Computed values

* orthorhombic As$_{2}$BiSc$_{4}$ [Cmcm, no. 63]: r²SCAN reflectance (450 nm) 41 %, reflectance (550 nm) 43 %, reflectance (633 nm) 40 %, reflectance (650 nm) 39 %
* orthorhombic GeLiNi$_{3}$ [Cmcm, no. 63]: r²SCAN reflectance (450 nm) 50 %, reflectance (550 nm) 59 %, reflectance (633 nm) 59 %, reflectance (650 nm) 60 %
* trigonal ordered Hf$_{1.5}$Zr$_{0.5}$N [P-3m1, no. 164]: r²SCAN reflectance (450 nm) 42 %, reflectance (550 nm) 46 %, reflectance (633 nm) 44 %, reflectance (650 nm) 44 %
* tetragonal AuIrSn$_{4}$ [P4/mmm, no. 123]: r²SCAN reflectance (450 nm) 50 %, reflectance (550 nm) 59 %, reflectance (633 nm) 59 %, reflectance (650 nm) 59 %
* rhombohedral Mo$_{6}$Ti [R-3m, no. 166]: r²SCAN reflectance (450 nm) 58 %, reflectance (550 nm) 61 %, reflectance (633 nm) 62 %, reflectance (650 nm) 63 %
* MgNiP [P-62m]: r²SCAN reflectance (450 nm) 41 %, reflectance (550 nm) 39 %, reflectance (633 nm) 31 %, reflectance (650 nm) 30 %
* orthorhombic AlRhRuSc [Pmmm, no. 47]: r²SCAN reflectance (450 nm) 44 %, reflectance (550 nm) 45 %, reflectance (633 nm) 42 %, reflectance (650 nm) 41 %
* trigonal Pt$_{2}$S$_{6}$Te [P-31m, no. 162]: r2SCAN+rVV10 reflectance (450 nm) 48 %, reflectance (550 nm) 45 %, reflectance (633 nm) 44 %, reflectance (650 nm) 43 %
* orthorhombic Ca$_{7}$GeN$_{2}$Sn$_{2}$ [Cmmm, no. 65]: r²SCAN reflectance (450 nm) 41 %, reflectance (550 nm) 39 %, reflectance (633 nm) 38 %, reflectance (650 nm) 37 %
* monoclinic SbSe$_{4}$Sn [P2/m, no. 10]: r2SCAN+rVV10 reflectance (450 nm) 33 %, reflectance (550 nm) 34 %, reflectance (633 nm) 31 %, reflectance (650 nm) 31 %
* orthorhombic AlB$_{4}$Mo [Immm, no. 71]: r²SCAN reflectance (450 nm) 37 %, reflectance (550 nm) 39 %, reflectance (633 nm) 38 %, reflectance (650 nm) 39 %
* B2 CuSc [Pm-3m, no. 221]: r²SCAN reflectance (450 nm) 28 %, reflectance (550 nm) 37 %, reflectance (633 nm) 47 %, reflectance (650 nm) 49 %
* V4Fe3Ru [P4/mmm]: r²SCAN reflectance (450 nm) 54 %, reflectance (550 nm) 52 %, reflectance (633 nm) 51 %, reflectance (650 nm) 51 %
* orthorhombic La$_{5}$NiZn$_{2}$ [Pbam, no. 55]: r²SCAN reflectance (450 nm) 54 %, reflectance (550 nm) 62 %, reflectance (633 nm) 60 %, reflectance (650 nm) 61 %
* La3Ag2Zn [P4/mmm]: r²SCAN reflectance (450 nm) 52 %, reflectance (550 nm) 56 %, reflectance (633 nm) 55 %, reflectance (650 nm) 57 %
* rhombohedral AgCl$_{12}$Cs$_{4}$Sb$_{2}$ [R-3m, no. 166]: r2SCAN+rVV10 reflectance (450 nm) 13 %, reflectance (550 nm) 10 %, reflectance (633 nm) 7 %, reflectance (650 nm) 6 %